Simulation summary

Sr2Pt3Al5 (space group Cmc21)
functional: r²SCAN
plasma frequency: 3.38 eV
rms Fermi velocity: 4.36 ×10⁵ m/s
resistivity times mean free path: 19.9 ×10⁻¹⁶ Ω m²
lowest plasma frequency: 2.09 eV
highest plasma frequency: 4.60 eV
resistivity times mean free path along best axis: 11.0 ×10⁻¹⁶ Ω m²

Sr3Zn4Sn2 (space group C2/m)
functional: r²SCAN
plasma frequency: 3.19 eV
rms Fermi velocity: 5.34 ×10⁵ m/s
resistivity times mean free path: 28.1 ×10⁻¹⁶ Ω m²
lowest plasma frequency: 2.51 eV
highest plasma frequency: 3.61 eV
resistivity times mean free path along best axis: 20.6 ×10⁻¹⁶ Ω m²

FrCrVF6 (space group Imma)
functional: r2SCAN+U
plasma frequency: 0.33 eV
rms Fermi velocity: 0.72 ×10⁵ m/s
resistivity times mean free path: 405 ×10⁻¹⁶ Ω m²
lowest plasma frequency: 0.14 eV
highest plasma frequency: 0.46 eV
resistivity times mean free path along best axis: 278 ×10⁻¹⁶ Ω m²

Ta2Pd8Ga (space group Immm)
functional: r²SCAN
plasma frequency: 3.14 eV
rms Fermi velocity: 4.24 ×10⁵ m/s
resistivity times mean free path: 23.2 ×10⁻¹⁶ Ω m²
lowest plasma frequency: 1.85 eV
highest plasma frequency: 3.62 eV
resistivity times mean free path along best axis: 17.1 ×10⁻¹⁶ Ω m²

CrPd3 (space group I4/mmm)
functional: r²SCAN
plasma frequency: 4.58 eV
rms Fermi velocity: 3.45 ×10⁵ m/s
resistivity times mean free path: 9.31 ×10⁻¹⁶ Ω m²
lowest plasma frequency: 4.05 eV
highest plasma frequency: 4.82 eV
resistivity times mean free path along best axis: 8.33 ×10⁻¹⁶ Ω m²

RbMnThS3 (space group Cmcm)
functional: r2SCAN+rVV10
plasma frequency: 1.23 eV
rms Fermi velocity: 2.77 ×10⁵ m/s
resistivity times mean free path: 101 ×10⁻¹⁶ Ω m²
lowest plasma frequency: 0.25 eV
highest plasma frequency: 1.90 eV
resistivity times mean free path along best axis: 48.0 ×10⁻¹⁶ Ω m²

Ag6ZnAl (space group P-6m2)
functional: r²SCAN
plasma frequency: 7.29 eV
rms Fermi velocity: 11.1 ×10⁵ m/s
resistivity times mean free path: 11.0 ×10⁻¹⁶ Ω m²
lowest plasma frequency: 6.74 eV
highest plasma frequency: 8.30 eV
resistivity times mean free path along best axis: 8.55 ×10⁻¹⁶ Ω m²

HfTi5Ga6 (space group Immm)
functional: r²SCAN
plasma frequency: 4.84 eV
rms Fermi velocity: 4.89 ×10⁵ m/s
resistivity times mean free path: 10.7 ×10⁻¹⁶ Ω m²
lowest plasma frequency: 4.38 eV
highest plasma frequency: 5.07 eV
resistivity times mean free path along best axis: 9.77 ×10⁻¹⁶ Ω m²

Sr2GeSbAs (space group P21/m)
functional: r2SCAN+rVV10
plasma frequency: 0.99 eV
rms Fermi velocity: 3.01 ×10⁵ m/s
resistivity times mean free path: 165 ×10⁻¹⁶ Ω m²
lowest plasma frequency: 0.43 eV
highest plasma frequency: 1.48 eV
resistivity times mean free path along best axis: 80.6 ×10⁻¹⁶ Ω m²

V2Rh3Zn (space group P4/mmm)
functional: r²SCAN
plasma frequency: 4.72 eV
rms Fermi velocity: 4.34 ×10⁵ m/s
resistivity times mean free path: 10.4 ×10⁻¹⁶ Ω m²
lowest plasma frequency: 3.54 eV
highest plasma frequency: 5.21 eV
resistivity times mean free path along best axis: 8.49 ×10⁻¹⁶ Ω m²

LaScB12 (space group P4/mmm)
functional: r²SCAN
plasma frequency: 4.57 eV
rms Fermi velocity: 7.44 ×10⁵ m/s
resistivity times mean free path: 18.2 ×10⁻¹⁶ Ω m²
lowest plasma frequency: 4.06 eV
highest plasma frequency: 4.81 eV
resistivity times mean free path along best axis: 16.2 ×10⁻¹⁶ Ω m²

BaPdZnSn2 (space group I-4m2)
functional: r²SCAN
plasma frequency: 4.80 eV
rms Fermi velocity: 7.77 ×10⁵ m/s
resistivity times mean free path: 16.9 ×10⁻¹⁶ Ω m²
lowest plasma frequency: 4.64 eV
highest plasma frequency: 5.10 eV
resistivity times mean free path along best axis: 16.8 ×10⁻¹⁶ Ω m²